Calculated properties

1. As4 Mo2 Ta1 W1 [Pmm2]: vdW-DF-cx (remark: doubtful: it includes the strain energy of another functional's geometry) formation energy from the elements -0.14 eV per atom
2. YNi3Ga2 [Cmmm]: r2SCAN meta-GGA interband imaginary permittivity ε″ at 3 eV 9.1, interband imaginary permittivity ε″ at 5 eV 7.4
3. gadolinium orthovanadate (GdVO4) [P4/nbm], T/K = 600: r2SCAN meta-GGA grain-interior phonon thermal conductivity parallel to a at 100 nm grain size 3.0 W m⁻¹ K⁻¹, lattice thermal conductivity along the b axis within a single 100 nm grain 3.0 W m⁻¹ K⁻¹, κ_L ∥ c (within one 100 nm grain) 3.0 W m⁻¹ K⁻¹
4. Cu2 Ge1 S2 Se2 Zn1 [Pmn2_1], T/K = 300: r2SCAN meta-GGA frequency at 50% cumulative lattice thermal conductivity for 100 nm grains 47 1/cm, frequency at 90% cumulative lattice thermal conductivity for 100 nm grains 94 1/cm
5. Cl6 Np1 Ti1 [C2/m]: r2SCAN+U+rVV10 site-resolved magnetic moment (Np) 3.62 μB, site-resolved magnetic moment (Ti) 0.89 μB
6. wurtzite cadmium(II) oxide: HSE06 hybrid DFT frequency of the lowest Γ-point optical mode (negative values denote imaginary frequencies) 62.68 1/cm
7. Au5 Ca2 Sn1 [I4mm]: r2SCAN meta-GGA mean Bader atomic volume of calcium 13.6 Å^3, mean Bader atomic volume of gold 26.0 Å^3, mean Bader atomic volume of tin 23.2 Å^3
8. RbSrAlF6 [Imma]: r2SCAN meta-GGA r2SCAN gap without SOC 7.61 eV
9. Al4 Hf2 Zr1 [I4/mmm], lattice parameters set to ZrTa2Al4 values: SG4 calculated electronic band gap 0.00 eV
10. Co1 Ge1 La2 N1 [P2_1/m]: r2SCAN meta-GGA electronic density of states at the Fermi level N(E_F) 0.52 per eV per atom
11. Cr3 Ga1 Te8 V1 [R3m]: r2SCAN+rVV10 EFG tensor eigenvalue V_zz for Ga 0.35 ×10²¹ V/m², asymmetry parameter η of the Ga EFG tensor 0.00, abs(C_Q) for Ga 1.45 MHz, Ga NQR frequency ν_NQR (highest line) 0.723 MHz, EFG tensor eigenvalue V_zz for Cr 0.67 ×10²¹ V/m², asymmetry parameter η of the Cr EFG tensor 0.72
12. SrAg2PbS4 [I-42m], +1.5% uniaxial strain along [100]: HSE06 hybrid DFT cell volume per atom 24.0 Å3/atom